Computed values

Task: estimate the MACE-MPA-0 (machine-learned potential) result for tetragonal Ge8Ni3Pt5Si8 (I4/mmm).
Answer: volume of the unit cell (48 atoms) 795.8 Å³

Task: estimate the PBEsol result for hexagonal Nb3NiSe6 (P6_322) (remark: not the ground state).
Answer: unit cell volume 375.1 Å³, number of formula units Z 2 and volume per atom 18.76 Å³

Q: What does r²SCAN+U+rVV10 give for monoclinic Ge2MnO6Zn (C2/c)?
A: The unit-cell volume (Z = 4) is 458.0 Å³.

Task: estimate the HISS result for In3AlSb4 (Amm2).
Answer: volume of the conventional unit cell (16 atoms) 527.1 Å³ and volume per atom 32.95 Å³

Task: estimate the PET-OMat-S (machine-learned potential) result for tetragonal Br4Cs2I2Th (I4/mmm).
Answer: conventional cell volume (Z = 2) 839.7 Å³ and volume per atom 46.65 Å³

Task: estimate the PBEsol result for tetragonal BaGe2NiRu (I-4m2).
Answer: volume of the conventional unit cell 200.7 Å³ and number of formula units Z 2

Task: estimate the vdW-DF-cx result for rhombohedral I2La2Te (R-3m).
Answer: volume of the conventional unit cell (hexagonal axes) 562.7 Å³, number of atoms in the cell 15 and volume per atom 37.51 Å³

Task: estimate the MACE-MPA-0 (machine-learned potential) result for monoclinic GaPRu2 (P2_1).
Answer: conventional cell volume (Z = 2) 110.0 Å³

Q: What does r2SCAN give for rocksalt BaTe?
A: The cell volume (Z = 4) is 352.2 Å³ and the volume per atom is 44.03 Å³.

Q: What does CHGNet 0.3.0 (machine-learned potential) give for rhombohedral AgAl (R-3m)?
A: The unit cell volume (hexagonal axes) is 205.6 Å³, the number of atoms in the cell is 12 and the volume per atom is 17.14 Å³.

Q: What does HSE06 give for Lu2MnCo2 (Immm) (remark: doubtful: it relaxed to a cell whose proportions differ from the given one's by over 8%)?
A: The conventional cell volume (10 atoms) is 199.0 Å³.

Q: What does PET-OMATPES (a learned potential that was trained on r²SCAN), at its own relaxed structure and not DFT's give for alpha-CTa2 (P-3m1)?
A: The volume of the conventional unit cell (Z = 1) is 41.52 Å³ and the volume per atom is 13.84 Å³.